{"formula": "Mg2Pd5P2", "sg": "P4/mmm", "xc": "DFT (r2SCAN)", "unit cell volume (9 atoms) [Å³]": 137.7}
{"formula": "In4P2AsSb", "sg": "R3m", "xc": "SevenNet-l3i5 (machine-learned potential)", "unit cell volume (hexagonal axes, 24 atoms) [Å³]": 714.9}
{"formula": "Pd5Te2", "sg": "C2/m", "xc": "r²SCAN+rVV10", "unit cell volume [Å³]": 483.8, "number of formula units Z": 4}
{"formula": "Zr4C2TeSe", "sg": "P-6m2", "xc": "DFT (r2SCAN)", "unit cell volume [Å³]": 138.8, "number of formula units Z": 1}